AM05 predicts that cubic VMnFeSn (F-43m, #216) has a calculated band gap Eg of 0.00 eV.